Computed values

formula, symmetry, case, functional, result
tetragonal V2HfCN2, I4mm, -, MACE-MPA-0 (machine-learned potential), lowest optical phonon at the zone centre (negative if imaginary) 114.2 cm⁻¹
trigonal Ga5InN5As, P3m1, -, PET-OMat-S+D3(BJ) (machine-learned potential), lowest optical phonon at the zone centre (negative if imaginary) 44.81 cm⁻¹
orthorhombic LiFrS, Cmcm, -, PBEsol, lowest optical phonon at the zone centre (negative if imaginary) -69.65 cm⁻¹; mean electronic relative permittivity 3.598; long-wavelength refractive index (mean over directions) 1.897
trigonal NiIr2, P-3m1, "ε_[11-20] = +1%, uniaxial", HSE06, lowest optical phonon at the zone centre (negative if imaginary) 93.76 cm⁻¹
tetragonal FeRuCaGe2, I-4m2, -, PET-OMat-S (machine-learned potential), lowest optical phonon at the zone centre (negative if imaginary) 110.5 cm⁻¹
cubic FeBaO3, Pm-3m, -, PET-OMat-S (machine-learned potential), lowest optical phonon at the zone centre (negative if imaginary) 166.6 cm⁻¹
tetragonal Mo3Ta2Ti, P4/mmm, -, optPBE-vdW, lowest optical phonon at the zone centre (negative if imaginary) 60.17 cm⁻¹
tetragonal RuSrAs, P4/nmm, -, r2SCAN+D3(BJ), lowest optical phonon at the zone centre (negative if imaginary) 90.02 cm⁻¹
Ta2GaGe, R3m, -, r2SCAN, lowest optical phonon at the zone centre (negative if imaginary) 46.20 cm⁻¹
tetragonal Pd2ReTi3, P4/mmm, keeping the Ti3ReNi2 lattice, PET-OMat-S (machine-learned potential), lowest optical phonon at the zone centre (negative if imaginary) 108.8 cm⁻¹
RbBaCO3F, P-6m2, -, r2SCAN, lowest optical phonon at the zone centre (negative if imaginary) 31.99 cm⁻¹; mean electronic relative permittivity 2.304; long-wavelength refractive index (mean over directions) 1.518; birefringence (extraordinary less ordinary index) -0.104
tetragonal Cu2Nb, I4/mmm, keeping the NbNi2 lattice, r2SCAN, lowest optical phonon at the zone centre (negative if imaginary) 206.2 cm⁻¹
tetragonal AlGaSc2N4, I-4, -, PBEsol, lowest optical phonon at the zone centre (negative if imaginary) 221.4 cm⁻¹; mean electronic relative permittivity 6.239; long-wavelength refractive index (mean over directions) 2.498; birefringence (extraordinary less ordinary index) -0.023
tetragonal Mo2Si, I4/mcm, keeping the Ta2Si lattice, PBEsol, lowest optical phonon at the zone centre (negative if imaginary) 100.9 cm⁻¹
cubic MoYRa2O6, Fm-3m, ε_biax = +1.5% in the (001) plane, PBEsol, lowest optical phonon at the zone centre (negative if imaginary) 79.42 cm⁻¹
HfTa3Si2, Fmm2, -, PET-OMat-S (machine-learned potential), lowest optical phonon at the zone centre (negative if imaginary) 104.5 cm⁻¹
orthorhombic Pt5Mn, Cmmm, ε_biax = -1% in the (010) plane, PET-OMat-S (machine-learned potential), lowest optical phonon at the zone centre (negative if imaginary) 87.34 cm⁻¹
trigonal Zn2BeMgSe4, P3m1, -, r2SCAN+D3(BJ)-ATM, lowest optical phonon at the zone centre (negative if imaginary) 43.06 cm⁻¹; mean electronic relative permittivity 5.557; long-wavelength refractive index (mean over directions) 2.357; birefringence (extraordinary less ordinary index) 0.010
β-CuCNS, P63mc, -, PET-OMat-S (machine-learned potential), lowest optical phonon at the zone centre (negative if imaginary) 40.16 cm⁻¹; mean lattice thermal conductivity at 300 K 3.225 W/(m K); lattice thermal conductivity across the c axis at 300 K 2.901 W/(m K); lattice thermal conductivity along the c axis at 300 K 3.871 W/(m K); mean lattice thermal conductivity at 300 K with a single isotope of each element 3.233 W/(m K)
Sr3Sc2O5S, P4/mmm, +0.75% biaxial strain in the (001) plane, PBEsol, lowest optical phonon at the zone centre (negative if imaginary) -28.44 cm⁻¹; mean electronic relative permittivity 4.660; long-wavelength refractive index (mean over directions) 2.159; birefringence (extraordinary less ordinary index) -0.012
L10 AuCu, P4/mmm, -1% uniaxial strain along [100], PET-OMAD-S (machine-learned potential), lowest optical phonon at the zone centre (negative if imaginary) 141.9 cm⁻¹
trigonal Al6PAs2Sb3, P3m1, -, PET-OMat-S (machine-learned potential), lowest optical phonon at the zone centre (negative if imaginary) 35.11 cm⁻¹; mean lattice thermal conductivity at 300 K 18.20 W/(m K); lattice thermal conductivity across the c axis at 300 K 21.57 W/(m K); lattice thermal conductivity along the c axis at 300 K 11.47 W/(m K); mean lattice thermal conductivity at 300 K with a single isotope of each element 18.39 W/(m K)
tetragonal Cu2NiPt, I4/mmm, -, PBEsol, lowest optical phonon at the zone centre (negative if imaginary) 144.9 cm⁻¹; resistivity from phonons at 300 K (in the basal plane) 6.422 μΩ cm; resistivity from phonons at 300 K (along c) 7.234 μΩ cm; electron-phonon coupling constant λ 0.217; electrons' mean free path at 300 K 12.96 nm
L12 AgPt3, -, +1.6% axial strain along [001] at fixed cross-section, LDA, lowest optical phonon at the zone centre (negative if imaginary) 120.8 cm⁻¹
triclinic In2ZnS2Se2, P1, external pressure of 2 GPa, HSE06, lowest optical phonon at the zone centre (negative if imaginary) 74.70 cm⁻¹
orthorhombic PtSr2O4, Cmmm, -, SevenNet-l3i5 (machine-learned potential), lowest optical phonon at the zone centre (negative if imaginary) 92.24 cm⁻¹
tetragonal Mg2BaP2, I4/mmm, -, PBEsol, lowest optical phonon at the zone centre (negative if imaginary) 60.22 cm⁻¹; mean lattice thermal conductivity at 300 K 3.432 W/(m K); lattice thermal conductivity across the c axis at 300 K 4.306 W/(m K); lattice thermal conductivity along the c axis at 300 K 1.684 W/(m K); mean lattice thermal conductivity at 300 K with a single isotope of each element 3.525 W/(m K)
tetragonal Pb5SSe4, I4/mmm, -, MACE-MPA-0 (machine-learned potential), lowest optical phonon at the zone centre (negative if imaginary) -51.28 cm⁻¹
cubic AlPtSi, F-43m, -, PET-OMAD-S (machine-learned potential), lowest optical phonon at the zone centre (negative if imaginary) 237.2 cm⁻¹
triclinic NbCsOBrCl3, P1, -, PET-OMAD-S (machine-learned potential), lowest optical phonon at the zone centre (negative if imaginary) 38.74 cm⁻¹
Lu2InGaN4, Amm2, -, LDA, lowest optical phonon at the zone centre (negative if imaginary) 69.57 cm⁻¹; mean electronic relative permittivity 6.855; long-wavelength refractive index (mean over directions) 2.618
AuIn2, Fm-3m, -0.8% uniaxial strain along [111], HISS, lowest optical phonon at the zone centre (negative if imaginary) 115.8 cm⁻¹